Simulation summary

[EAM (force field)] AgAu4Ni (No. 123) (remark: without LO-TO splitting): ω_max(Γ) = 192 cm-1
[r2SCAN] Zn6Au2CuNb3 (No. 65), -1.2% strain applied along the [010] axis (remark: without LO-TO splitting): ω_max(Γ) = 237 cm-1
[HSE06] NbCu4 (I4/m) (remark: without LO-TO splitting): ω_max(Γ) = 238 cm-1
[PET-OMat-S (machine-learned potential)] PtFe8Ni (No. 65) (remark: without LO-TO splitting): ω_max(Γ) = 294 cm-1
[HSE06] MgMn4Nb (No. 216) (remark: without LO-TO splitting): ω_max(Γ) = 375 cm-1
[r2SCAN] Hg2Ge2N3As (No. 5) (remark: without LO-TO splitting): ω_max(Γ) = 775 cm-1
[PBEsol] Cd2Mg2Se3Te (No. 5) (remark: without LO-TO splitting): ω_max(Γ) = 284 cm-1
[r2SCAN+rVV10] BiAuSrBa (No. 216) (remark: without LO-TO splitting): ω_max(Γ) = 103 cm-1
[PBEsol] Ca4TeSI2 (P2/m), on the lattice of Ba4TeSI2 (remark: without LO-TO splitting): ω_max(Γ) = 192 cm-1
[r2SCAN] Cu2LiO2 (No. 62) (remark: without LO-TO splitting): ω_max(Γ) = 626 cm-1
[r2SCAN] PdNiGe (No. 129) (remark: without LO-TO splitting): ω_max(Γ) = 291 cm-1
[rev-vdW-DF2] Zr2Hf (No. 191) (remark: without LO-TO splitting): ω_max(Γ) = 164 cm-1